Calculated properties

With r2SCAN with hybrid band edges, we obtain for Be₀.₇Hf₀.₃O₁.₃ on a GaN substrate (remark: a learned potential made the glass; this method failed a lab check: barrier for electrons) an electron tunneling barrier of 2.448 eV.

With r2SCAN+rVV10 shifted to the HSE06 gap, we obtain for RaCa₂As₂ (P3̄m1) a calculated energy difference ΔE (absorption onset minus band gap) of 0.07 eV, an E_onset (direct absorption, α = 10/μm) of 2.66 eV, an α at 589 nm (direct transitions only) of 0.00 per μm and a maximum theoretical PV efficiency for a 0.5-micrometer-thick absorber (direct absorption only) of 17.9 %.

Calculations on SnZnS₂ (Cm) with rVV10 (remark: doubtful: it relaxed to a cell whose proportions differ from the given one's by over 8%) yield an electron effective mass m* of 0.29 m₀.

With DFT (r2SCAN), we obtain for the (011̄5) surface of AgAlSe₂ (silver aluminum selenide) (R3̄m) (top layer half a plane of Ag, then Se) a specific surface energy of 0.35 J m-2.

With r2SCANh, we obtain for Cd₁₅Be₄InS₂₀ (P1) a magnetic moment per atom of 0.00 μ_B/atom.

With DFT (r2SCAN), we obtain for ScHfCoNi (F4̄3m) a calculated energy band gap of 0.00 eV.

Calculations on Fm-3m LaN(100) on F-43m SiGe(110) with r2SCAN+rVV10 yield a W_sep of 1.35 J m-2, a shortest film–substrate distance of 1.71 Å and an interface dipole of -2.48 eV.

Calculations on Ni₂SiO₄ (nickel orthosilicate) (Fd3̄m) (temperature: 300) with Boltzmann equation in PET-OMat, on a structure that the potential relaxed and DFT didn't yield an average κL at 300 K (MLIP, BTE) of 25.10 W/(m K), a maximum directional lattice thermal conductivity κ_lat at T = 300 K (BTE with MLIP force constants) of 25.10 W/(m K), a lattice contribution to the thermal conductivity at 300 K, minimized over direction (Boltzmann equation, ML interatomic potential) of 25.10 W/(m K), a max/min LTC anisotropy at 300 K (MLIP-BTE) of 1.00, an average isotopically pure lattice thermal conductivity at 300 K (BTE, machine-learning potential) of 25.72 W/(m K) and an average phonon linewidth as a percentage of frequency at 300 K from a BTE calculation with a machine learning potential (MLP) of 1.06 %.